Simulation summary

| Compound | Space group | Method | Result |
|---|---|---|---|
| LaMnSi | P4/nmm | r2SCAN | unit-cell volume (6 atoms) 133.1 Å³ |
| NaAlO₂ | Fd3̄m, No. 227 | r2SCAN | unit-cell volume 499.7 Å³; number of formula units Z 8 |
| InGaSe₂ | P3m1, No. 156 | PBE+D3(BJ) | unit-cell volume 213.3 Å³; number of formula units Z 2 |
| Sr₃CaZn₂ | P4mm, No. 99 | r2SCAN | unit-cell volume 213.3 Å³; number of formula units Z 1; volume per atom 35.54 Å³ |